K2NiF4-type calcium orthosilicate
functional: HSE
conventional cell volume: 147.9 Å³
number of atoms in the cell: 14

CoIn2 (space group No. 140)
functional: N12
conventional cell volume: 215.7 Å³
number of atoms in the cell: 12
volume per atom: 17.97 Å³

C10H6Br2AgI4N2 (space group No. 2)
functional: LDA
conventional cell volume (Z = 1): 424.5 Å³

TiAlTa2C4 (space group No. 10)
functional: PET-MAD-S 1.6 (machine-learned potential)
conventional cell volume: 84.39 Å³
number of atoms in the cell: 8
volume per atom: 10.55 Å³

disodium peroxide (space group No. 12)
functional: r2SCAN+D4
conventional cell volume (8 atoms): 107.3 Å³

Ag2Ga4Al3 (space group P-1)
functional: r²SCAN
conventional cell volume (9 atoms): 157.7 Å³

MgSn2Zn5Te8 (space group P3m1)
functional: PET-MAD-S 1.6 (machine-learned potential)
conventional cell volume: 521.2 Å³
number of atoms in the cell: 16

Sr5CaCd4 (space group P4/mmm)
functional: GGA-PBEsol
conventional cell volume: 343.7 Å³
number of formula units Z: 1
volume per atom: 34.37 Å³

BiGa28Al3O48 (space group P1)
functional: r2SCANh
conventional cell volume (Z = 1): 840.0 Å³

Fe7Co (space group Im-3m)
functional: r²SCAN
conventional cell volume (16 atoms): 184.6 Å³

Cs2AgAu (space group No. 225)
functional: r²SCAN
conventional cell volume: 657.0 Å³
number of formula units Z: 4

CuNi2InS4 (space group No. 121)
functional: r²SCAN
conventional cell volume: 300.6 Å³
number of atoms in the cell: 16